Computed values

compound & space group & functional & result \\
\hline
ZrFe4Au & F-43m & r²SCAN & states at the Fermi level per eV per atom of its element (Zr 4d) 0.47; states at the Fermi level per eV per atom of its element (Fe 3d) 0.26; states at the Fermi level per eV per atom of its element (Au 5d) 0.054 \\
Mo6GaGe & Pm-3 & r²SCAN & states at the Fermi level per eV per atom of its element (Mo 4d) 0.59; states at the Fermi level per eV per atom of its element (Ga 4s) 0.008; states at the Fermi level per eV per atom of its element (Ga 4p) 0.12; states at the Fermi level per eV per atom of its element (Ge 4s) 0.009; states at the Fermi level per eV per atom of its element (Ge 4p) 0.12 \\
Ag3Y & I4/mmm & r²SCAN & states at the Fermi level per eV per atom of its element (Y 4d) 1.01; states at the Fermi level per eV per atom of its element (Ag 4d) 0.044 \\
Mn4PdZr5 & P4/mmm & r²SCAN & states at the Fermi level per eV per atom of its element (Zr 4d) 0.78; states at the Fermi level per eV per atom of its element (Mn 3d) 0.41; states at the Fermi level per eV per atom of its element (Pd 4d) 0.16 \\
NiPdAl & P4/nmm & r²SCAN & states at the Fermi level per eV per atom of its element (Ni 3d) 0.67; states at the Fermi level per eV per atom of its element (Pd 4d) 0.18; states at the Fermi level per eV per atom of its element (Al 3p) 0.28 \\
Ag2CuMg8 & C2/m & r²SCAN & states at the Fermi level per eV per atom of its element (Cu 3d) 0.042; states at the Fermi level per eV per atom of its element (Ag 4d) 0.020 \\
Pd8SbSn2 & Immm & r²SCAN & states at the Fermi level per eV per atom of its element (Pd 4d) 0.27; states at the Fermi level per eV per atom of its element (Sn 5s) 0.066; states at the Fermi level per eV per atom of its element (Sn 5p) 0.34; states at the Fermi level per eV per atom of its element (Sb 5s) 0.056; states at the Fermi level per eV per atom of its element (Sb 5p) 0.69 \\
BaGePd2Se4 & I-42m & r2SCAN+rVV10 & states at the Fermi level per eV per atom of its element (Ba 5d) 0.049; states at the Fermi level per eV per atom of its element (Pd 4d) 0.33; states at the Fermi level per eV per atom of its element (Ge 4s) 0.034; states at the Fermi level per eV per atom of its element (Ge 4p) 0.062; states at the Fermi level per eV per atom of its element (Se 4p) 0.16 \\
Ni2RhPt & I4/mmm & r²SCAN & states at the Fermi level per eV per atom of its element (Ni 3d) 1.43; states at the Fermi level per eV per atom of its element (Rh 4d) 0.86; states at the Fermi level per eV per atom of its element (Pt 5d) 0.63 \\
Ge2Ni4Si2Ti3 & Immm & r²SCAN & states at the Fermi level per eV per atom of its element (Ti 3d) 0.28; states at the Fermi level per eV per atom of its element (Ni 3d) 0.13; states at the Fermi level per eV per atom of its element (Ge 4s) 0.002; states at the Fermi level per eV per atom of its element (Ge 4p) 0.025; states at the Fermi level per eV per atom of its element (Si 3p) 0.063 \\
CaRhZn4 & Pmma & r²SCAN & states at the Fermi level per eV per atom of its element (Ca 3d) 0.38; states at the Fermi level per eV per atom of its element (Rh 4d) 0.37; states at the Fermi level per eV per atom of its element (Zn 3d) 0.007 \\
Fe4Ga8La & I4/mmm & r²SCAN & states at the Fermi level per eV per atom of its element (La 5d) 0.31; states at the Fermi level per eV per atom of its element (La 4f) 0.086; states at the Fermi level per eV per atom of its element (Fe 3d) 0.70; states at the Fermi level per eV per atom of its element (Ga 4s) 0.031; states at the Fermi level per eV per atom of its element (Ga 4p) 0.17 \\